Simulation summary

We ran r2SCAN+rVV10 on antimony-121 Mössbauer spectra of Sb4Te3 (space group No. 166) and found that its ⟨δ⟩ relative to InSb is -4.47 mm/s.